DFT results

r2SCAN meta-GGA gives Ge3Si2C in No. 156 (+1.6% biaxial strain parallel to (11-20)) an out-of-plane strain ε⊥ for the (11-20) orientation of -0.826 %.